- Nb2MoVO8 in Pm: r²SCAN (remark: another spin order may be lower) total magnetic moment 3.11 μB/formula unit
- MgMn6GaGe5 in Cm: r²SCAN total magnetic moment 0.00 μB/formula unit
- Ga2SeS in C2/c: HSE06 total magnetic moment 0.00 μB/formula unit
- RaHCl in P4/nmm: LDA total magnetic moment 0.00 μB/formula unit
- Cu2MgSiSe4 in I-4: HSE06 total magnetic moment 0.00 μB/formula unit
- Pb4Bi3Fe2Cr3O16 in P3m1: r2SCAN+U total magnetic moment 0.00 μB/formula unit
- DyMn2O6 in P-31m: r²SCAN total magnetic moment 0.00 μB/formula unit
- Dy3Cu3Sb4 in I-43d: r²SCAN (remark: 4f moments left out) total magnetic moment 0.00 μB/formula unit
- ScHfBe4C4 in P-3m1: r2SCAN+rVV10 total magnetic moment 0.00 μB/formula unit
- La2Mn2Cu15 in R-3m: r²SCAN total magnetic moment 0.00 μB/formula unit
- Bi3Ga3Cr2O12 in Ia-3d: r2SCAN+U total magnetic moment 0.00 μB/formula unit
- Fe2PtNi in P2/m: LDA (remark: another spin order may be lower) total magnetic moment 6.28 μB/formula unit